{"compound": "Mn3 Si1", "space_group": "No. 225", "method": "GGA-PBEsol", "remark": "doubtful", "unit cell volume [Å³]": 172.5, "number of atoms in the cell": 16}
{"compound": "Al2 Cr1 Zn1", "space_group": "No. 119", "method": "r²SCAN", "remark": "doubtful: a missing or small moment may come from starting with too little spin, or none", "unit-cell volume [Å³]": 107.2, "number of atoms in the cell": 8, "volume per atom [Å³]": 13.40}